Calculated properties

Ca4SiN4 (P21/c), Cr on Ca's site, site 4e at 0.05 0.08 0.38 | r2SCAN with HSE06 band edges (remark: further charges may be stable) | zero phonon line (electron capture at charge +2): 1.37 eV | relaxation energy (electron capture at charge +2): 1.01 eV | mean phonon energy (electron capture at charge +2): 53 meV | classical barrier to nonradiative capture (electron capture at charge +2): 0.03 eV
tetragonal Cu2MgGeTe4 (I-42m), Sb_Ge defect | r2SCAN+rVV10 with HSE06 band edges | zero phonon line (hole capture at charge 0): 0.48 eV | relaxation energy (hole capture at charge 0): 0.07 eV | emission peak if radiative (hole capture at charge 0): 0.41 eV | emission width at 300 K (hole capture at charge 0): 0.15 eV
Ba2SrWO6 (C2/m), La on Ba's site | r2SCAN with HSE06 band edges (remark: further charges may be stable) | zero phonon line (hole capture at charge 0): 3.68 eV | relaxation energy (hole capture at charge 0): 0.95 eV | mean phonon energy (hole capture at charge 0): 75 meV | lower bound on the Huang Rhys factor (hole capture at charge 0): 12.7 | classical barrier to nonradiative capture (hole capture at charge 0): 1.95 eV | emission peak if radiative (hole capture at charge 0): 2.73 eV
rhombohedral Bi3ScO6 (R-3), Sc_i defect | r2SCAN with HSE06 band edges (remark: further charges may be stable) | zero phonon line (hole capture at charge +1): 1.96 eV | relaxation energy (hole capture at charge +1): 0.74 eV | emission peak if radiative (hole capture at charge +1): 1.22 eV | emission width at 300 K (hole capture at charge +1): 0.51 eV
rhombohedral In2(CN2)3 (R-3c), N_In defect | r2SCAN with HSE06 band edges | zero phonon line (hole capture at charge -1): 1.88 eV | relaxation energy (hole capture at charge -1): 0.80 eV | mean phonon energy (hole capture at charge -1): 104 meV | classical barrier to nonradiative capture (hole capture at charge -1): 0.37 eV | emission peak if radiative (hole capture at charge -1): 1.08 eV | emission width at 300 K (hole capture at charge -1): 0.69 eV
C (Fd-3m), Ir on C's site | DD-RSH-CAM | zero phonon line (hole capture at charge 0): 3.37 eV | relaxation energy (hole capture at charge 0): 0.31 eV | mean phonon energy (hole capture at charge 0): 96 meV | classical barrier to nonradiative capture (hole capture at charge 0): 7.46 eV | emission peak if radiative (hole capture at charge 0): 3.06 eV | emission width at 300 K (hole capture at charge 0): 0.42 eV
LiNbO3-type LiTaO3, N_i defect | r2SCAN with HSE06 band edges | zero phonon line (electron capture at charge +3): 3.02 eV | mean phonon energy (electron capture at charge +3): 90 meV
hexagonal BaZn(BO3)F (P-6), Cl_O defect | r2SCAN with HSE06 band edges | zero phonon line (hole capture at charge 0): 4.62 eV | relaxation energy (hole capture at charge 0): 2.45 eV | mean phonon energy (hole capture at charge 0): 77 meV | lower bound on the Huang Rhys factor (hole capture at charge 0): 32.0 | classical barrier to nonradiative capture (hole capture at charge 0): 0.48 eV | emission peak if radiative (hole capture at charge 0): 2.17 eV
monoclinic Sr2Zr3O8 (C2/m), F_O defect, site 8j at 0.1 0.22 0.89 | r2SCAN with HSE06 band edges (remark: further charges may be stable) | zero phonon line (hole capture at charge 0): 4.78 eV | relaxation energy (hole capture at charge 0): 1.09 eV | mean phonon energy (hole capture at charge 0): 63 meV | lower bound on the Huang Rhys factor (hole capture at charge 0): 17.4 | classical barrier to nonradiative capture (hole capture at charge 0): 3.12 eV | emission peak if radiative (hole capture at charge 0): 3.69 eV
orthorhombic LaV2O6(IO3) (Pbcm), O_i defect | r2SCAN with HSE06 band edges (remark: further charges may be stable) | zero phonon line (hole capture at charge -2): 2.39 eV
epsilon-MoO3, H_i defect | HSE06 hybrid DFT | zero phonon line (hole capture at charge 0): 2.41 eV | relaxation energy (hole capture at charge 0): 0.76 eV | emission peak if radiative (hole capture at charge 0): 1.65 eV | emission width at 300 K (hole capture at charge 0): 0.61 eV
monoclinic La4N2Se3 (C2/c), Va_Se defect, site 4e at 0 0.4 0.25 | r2SCAN+rVV10 with HSE06 band edges (remark: further charges may be stable) | zero phonon line (hole capture at charge +1): 1.61 eV | relaxation energy (hole capture at charge +1): 0.41 eV | mean phonon energy (hole capture at charge +1): 32 meV | lower bound on the Huang Rhys factor (hole capture at charge +1): 12.6 | emission peak if radiative (hole capture at charge +1): 1.21 eV
monoclinic Ba2Ti4O9F2 (C2/m), S_F defect | r2SCAN with HSE06 band edges (remark: further charges may be stable) | zero phonon line (hole capture at charge -1): 2.33 eV | relaxation energy (hole capture at charge -1): 0.90 eV | mean phonon energy (hole capture at charge -1): 58 meV | lower bound on the Huang Rhys factor (hole capture at charge -1): 15.6 | classical barrier to nonradiative capture (hole capture at charge -1): 0.57 eV | emission peak if radiative (hole capture at charge -1): 1.44 eV
monoclinic Pb2NbO2(SeO3)2Cl (P21), Pb_Nb defect | r2SCAN with HSE06 band edges (remark: further charges may be stable) | zero phonon line (electron capture at charge 0): 2.54 eV | relaxation energy (electron capture at charge 0): 1.05 eV | mean phonon energy (electron capture at charge 0): 44 meV | lower bound on the Huang Rhys factor (electron capture at charge 0): 23.7 | classical barrier to nonradiative capture (electron capture at charge 0): 0.54 eV | emission peak if radiative (electron capture at charge 0): 1.50 eV
monoclinic ScGa7N8 (Cm), Va_N defect, site 2a at 0.76 0 0.65 | HSE06 hybrid DFT (remark: further charges may be stable) | zero phonon line (electron capture at charge +2): 2.64 eV | relaxation energy (electron capture at charge +2): 0.85 eV | mean phonon energy (electron capture at charge +2): 43 meV | lower bound on the Huang Rhys factor (electron capture at charge +2): 19.9 | classical barrier to nonradiative capture (electron capture at charge +2): 0.94 eV | emission peak if radiative (electron capture at charge +2): 1.78 eV
CaInF5 (C2/c), Mg on In's site | r2SCAN with HSE06 band edges (remark: further charges may be stable) | zero phonon line (electron capture at charge 0): 3.97 eV | relaxation energy (electron capture at charge 0): 2.51 eV | mean phonon energy (electron capture at charge 0): 52 meV | lower bound on the Huang Rhys factor (electron capture at charge 0): 48.6 | classical barrier to nonradiative capture (electron capture at charge 0): 0.21 eV | emission peak if radiative (electron capture at charge 0): 1.46 eV
orthorhombic Te2SO7 (Pmn21), O_i defect | r2SCAN+rVV10 with HSE06 band edges (remark: further charges may be stable) | zero phonon line (electron capture at charge 0): 2.99 eV
triclinic TlRe3Se4Cl2 (P-1), Va_Cl defect, site 2i at 0.08 0.92 0.24 | r2SCAN+rVV10 with HSE06 band edges | zero phonon line (hole capture at charge 0): 1.19 eV | relaxation energy (hole capture at charge 0): 0.10 eV | emission peak if radiative (hole capture at charge 0): 1.09 eV | emission width at 300 K (hole capture at charge 0): 0.17 eV
M'-LuTaO4, F_O defect, site 4g at 0.25 0.08 0.59 | r2SCAN with HSE06 band edges | zero phonon line (hole capture at charge 0): 4.49 eV | relaxation energy (hole capture at charge 0): 0.91 eV | mean phonon energy (hole capture at charge 0): 74 meV | lower bound on the Huang Rhys factor (hole capture at charge 0): 12.2 | classical barrier to nonradiative capture (hole capture at charge 0): 3.52 eV | emission peak if radiative (hole capture at charge 0): 3.58 eV
tetragonal MgHgSe2 (P-4m2), Cr_Mg defect | r2SCAN+rVV10 with HSE06 band edges (remark: further charges may be stable) | zero phonon line (hole capture at charge 0): 0.90 eV | relaxation energy (hole capture at charge 0): 0.34 eV | mean phonon energy (hole capture at charge 0): 18 meV | lower bound on the Huang Rhys factor (hole capture at charge 0): 18.5 | classical barrier to nonradiative capture (hole capture at charge 0): 0.23 eV | emission peak if radiative (hole capture at charge 0): 0.56 eV
cubic TiSiO4 (F-43m), N_O defect | r2SCAN with HSE06 band edges | zero phonon line (hole capture at charge -1): 3.04 eV | relaxation energy (hole capture at charge -1): 1.05 eV | mean phonon energy (hole capture at charge -1): 98 meV | lower bound on the Huang Rhys factor (hole capture at charge -1): 10.8 | classical barrier to nonradiative capture (hole capture at charge -1): 0.93 eV | emission peak if radiative (hole capture at charge -1): 1.98 eV
cubic Sr6TiO8 (Fm-3m), Ti_i defect | r2SCAN with HSE06 band edges (remark: further charges may be stable) | zero phonon line (hole capture at charge +3): 2.38 eV | relaxation energy (hole capture at charge +3): 1.08 eV | mean phonon energy (hole capture at charge +3): 59 meV | lower bound on the Huang Rhys factor (hole capture at charge +3): 18.3 | classical barrier to nonradiative capture (hole capture at charge +3): 0.39 eV | emission peak if radiative (hole capture at charge +3): 1.30 eV
Na4GeO4 (P-1), Yb on Na's site, site 2i at 0.26 0.24 0.01 | r2SCAN with HSE06 band edges (remark: further charges may be stable) | zero phonon line (electron capture at charge +2): 2.59 eV | relaxation energy (electron capture at charge +2): 0.87 eV | mean phonon energy (electron capture at charge +2): 69 meV | lower bound on the Huang Rhys factor (electron capture at charge +2): 12.6 | classical barrier to nonradiative capture (electron capture at charge +2): 0.85 eV | emission peak if radiative (electron capture at charge +2): 1.72 eV
monoclinic ZnTi(BO3)2 (P21/c), H_i defect | r2SCAN with HSE06 band edges (remark: further charges may be stable) | zero phonon line (hole capture at charge 0): 3.27 eV | relaxation energy (hole capture at charge 0): 0.85 eV | mean phonon energy (hole capture at charge 0): 100 meV | lower bound on the Huang Rhys factor (hole capture at charge 0): 8.5 | classical barrier to nonradiative capture (hole capture at charge 0): 1.72 eV | emission peak if radiative (hole capture at charge 0): 2.42 eV